Simulation summary

r²SCAN+rVV10 run on orthorhombic BaSr₂Al₂ (Cmc2₁) finished: cohesive energy Ec = 2.88 eV atom⁻¹, ρ = 3.03 g/cm3
r²SCAN+rVV10 run on Cs3AcNp2Te6 (C2/m) finished: cohesive energy Ec = 4.14 eV atom⁻¹, ρ = 6.06 g/cm3
DFT (r2SCAN) run on monoclinic Ba₃Sr₂Ag₂ (C2/m) finished: cohesive energy Ec = 2.35 eV atom⁻¹, ρ = 4.17 g/cm3
r²SCAN+rVV10 run on monoclinic Ba₈RhPd₂ (C2/m) finished: cohesive energy Ec = 3.20 eV atom⁻¹, ρ = 4.51 g/cm3